Computed values

formula	symmetry	system	theory	result
rock-salt SrO	Fm-3m	start: HSE06	derived from G0W0 from HSE06	ΔEg (G₀W₀ − HSE06) 1.27 eV
LiNbN2	Fdd2, #43	-	HSE06	computed Eg^dir 1.62 eV
Ag2SiP2	I-42d, #122	-	HSE06	computed Eg^dir 0.63 eV
CsAu2F7	Cc, #9	-	LDA	crystal density 6.52 g/cm3
Fe6ZnAs	Fm-3m, #225	-	r2SCAN	cell volume per atom 12 Å³ per atom
YLuSi2O7	C2, #5	-	PBEsol	static dielectric constant 9
Eu2SiO4	P21/c	-	r2SCAN	energy by which FM order is favored over the best competing order 6 meV per magnetic atom
MgAlB4	P6/mmm, #191	-	LDA	inverse absorption coefficient α⁻¹ at 30.4 nm from time-dependent density functional theory 92.2 nm; inverse absorption coefficient α⁻¹ at 58.4 nm from time-dependent density functional theory 12.1 nm; TD-DFT reflectivity R at λ = 30.4 nm 0.42 %; TD-DFT reflectivity R at λ = 58.4 nm 26.3 %